Simulation summary

Cu₂SiSe₃ (P2₁/c); GGA-PBEsol; unit cell volume: 481.5 Å³; number of atoms in the cell: 24
V₂Ni₃ (Cmcm); MACE-MPA-0 (machine-learned potential); unit cell volume: 235.2 Å³; number of atoms in the cell: 20
Tc₂Be (I4/mcm); r²SCAN; volume of the conventional unit cell: 142.4 Å³; number of formula units Z: 4
NiAs-type MgSe; PET-OMAD-S+D3(BJ) (machine-learned potential); cell volume (Z = 2): 77.90 Å³
ordered Hf₀.₅Ti₀.₅O₂ (P4/nbm); GGA-PBE; unit cell volume: 125.6 Å³; number of atoms in the cell: 12; volume per atom: 10.47 Å³
In₂GeS (Fdd2); GGA-PBEsol; volume of the conventional unit cell: 878.1 Å³; number of formula units Z: 8; volume per atom: 27.44 Å³
LaRhNiSnSb (P4/nmm); PET-OMat-S (machine-learned potential); volume of the unit cell (10 atoms): 209.1 Å³
MgZn5S4Se2 (P3m1); PBEsol+D3(BJ); unit cell volume: 241.4 Å³; number of formula units Z: 1; volume per atom: 20.11 Å³
Ta2RuPdSn2 (I-42d); r²SCAN; volume of the conventional unit cell: 473.6 Å³; number of atoms in the cell: 24
Mg₃Hg₂ (P4/mbm); r²SCAN; cell volume V: 216.4 Å³; number of formula units Z: 2; volume per atom: 21.64 Å³
fcc Ir (Fm-3m); revPBE; cell volume V: 58.31 Å³; number of atoms in the cell: 4; volume per atom: 14.58 Å³
Sr₃Ta₆Si₄O₂₆ (P6̄2m); r2SCANh; volume of the conventional unit cell: 524.5 Å³; number of formula units Z: 1
Ag₂MnAsS₄ (I4̄); r²SCAN; unit cell volume (16 atoms): 361.4 Å³; volume per atom: 22.59 Å³
PtAuZn (I4mm); GGA-PBEsol; unit cell volume (Z = 2): 90.18 Å³
In2SeS5 (P1); r2SCAN+D3(BJ); unit cell volume: 205.4 Å³; number of formula units Z: 1; volume per atom: 25.68 Å³
Rb₂CaThS₄ (P2/m); optB88-vdW; unit cell volume: 230.6 Å³; number of atoms in the cell: 8